compound & symmetry & method & remark & result \\
\hline
manganese(III) sulfide (Mn2S3) & R-3c & DFT-PBE & not the ground state & unit-cell volume (hexagonal axes) 450.1 Å³; number of formula units Z 6 \\
Li2HgSnSSe3 & Cm & DFT-PBEsol & - & unit-cell volume (16 atoms) 399.6 Å³ \\
Sr2NbSnO6 & I4/m & DFT (r2SCAN) & - & unit-cell volume 274.9 Å³; number of atoms in the cell 20 \\
CoNiSi4 & R-3m & MACE-MPA-0 (machine-learned potential) & - & unit-cell volume (hexagonal axes) 236.5 Å³; number of formula units Z 3 \\
Ag2Al3 & P-3m1 & DFT-PBEsol & - & unit-cell volume 87.48 Å³; number of formula units Z 1 \\
MgAl & Fd-3m & MS2 & - & unit-cell volume (Z = 16) 610.7 Å³; volume per atom 19.08 Å³ \\
GaAl3PN2As & Pm & PET-OMAD-S (machine-learned potential) & - & unit-cell volume 122.7 Å³; number of atoms in the cell 8 \\
Ti4InC2Se & P-6m2 & DFT-PBEsol & - & unit-cell volume 111.0 Å³; number of formula units Z 1 \\
MgScPtAu & F-43m & DFT-PBEsol & - & unit-cell volume 274.8 Å³; number of formula units Z 4 \\
Ga7AlN8 & Cm & DFT-PBEsol & - & unit-cell volume 359.9 Å³; number of atoms in the cell 32 \\
K2ZnZrS4 & P2/m & WC & - & unit-cell volume (Z = 1) 177.3 Å³ \\
cadmium diarsenide (CdAs2) & I4122 & r2SCAN+rVV10 & - & unit-cell volume (12 atoms) 298.8 Å³ \\
W4Se5Te3 & P3m1 & rev-vdW-DF2 & - & unit-cell volume 270.1 Å³; number of atoms in the cell 12; volume per atom 22.51 Å³ \\
K2VS2O7 & P21212 & PBE+U & - & unit-cell volume 396.2 Å³; number of atoms in the cell 24 \\
CdBe2Se3 & Fdd2 & r2SCAN+rVV10 & - & unit-cell volume (Z = 16) 1945 Å³ \\
ZrNbW2N4 & Pmm2 & PET-OMat-S (machine-learned potential) & - & unit-cell volume 86.27 Å³; number of atoms in the cell 8 \\